Calculated properties

r²SCAN predicts that Mg<sub>3</sub>NbPt<sub>4</sub> in P4/mmm has an energy width ΔE of the hyperbolic window of 0.00 eV and a mean ε2 over 800–2500 nm (interband only, no Drude term) of 42. r²SCAN gives La<sub>3</sub>Zn<sub>2</sub>In in Cmmm an energy width ΔE of the hyperbolic window of 0.00 eV and a mean ε2 over 800–2500 nm (interband only, no Drude term) of 33. r²SCAN predicts that Sr3Cu2Ga7 in R-3m has an energy width ΔE of the hyperbolic window of 0.00 eV and a mean ε2 over 800–2500 nm (interband only, no Drude term) of 45. r²SCAN gives Sc2PtZn16 in R3m an energy width ΔE of the hyperbolic window of 0.00 eV and a mean ε2 over 800–2500 nm (interband only, no Drude term) of 53.